Computed values

| Formula | Symmetry | Functional | Remark | net magnetisation [μB per formula unit] |
|---|---|---|---|---|
| barium hafnium oxide Ba3Hf2O7 | I4/mmm | r²SCAN | - | 0.00 |
| Ni-Pd-Ag compound NiPd6Ag | P4/mmm | r²SCAN | - | 2.6 |
| orthorhombic FeSi2 | - | AM05 | - | 0.00 |
| CoCu | C2/m | rev-vdW-DF2 | another spin order may be lower | 1.51 |
| strontium manganese sulfide SrMnS2 | P2_1/c | r²SCAN | - | 0.00 |
| Zr4BN3 | R-3m | r²SCAN | - | 0.00 |
| Mg4TiAg5 | P4/mmm | LAK | another spin order may be lower | 1.15 |
| Ni-Fe compound NiFe | R-3m | LDA | - | 3.09 |
| Bi2TeSe5 | P2_1/m | r2SCAN+rVV10 | - | 0.00 |
| Ti3GeN2 | P6_3/mmc | r²SCAN | - | 0.00 |
| CoIn2Ni9 | P4/mmm | r²SCAN | another spin order may be lower | 6.32 |
| thallium actinium silver telluride Tl2AcAgTe3 | R3m | r2SCAN+rVV10 | - | 0.00 |
| iridium nickel oxide Ir2NiO6 | P4_2/mnm | optB88-vdW | - | 1.30 |
| Ge2V2O7 | C2/c | r2SCAN+U | - | 0.00 |
| hafnium vanadium boride HfV15B16 | Pmm2 | r²SCAN | - | 0.00 |
| La-Co-Al compound LaCo4Al | Cmmm | r²SCAN | other calculations of this phase find no net moment | 6.10 |